Simulation summary

crystal & symmetry & system & method & HSE06 depth of the valence band maximum below the vacuum level [eV] & depth of the HSE06 conduction band edge below the vacuum level at the most stable surface [eV] \\
\hline
F$_{5}$Mo$_{2}$O$_{4}$Rb & Imm2, no. 44 & (010) surface & HSE06, as a correction to r²SCAN+rVV10 & 10.02 & 5.48 \\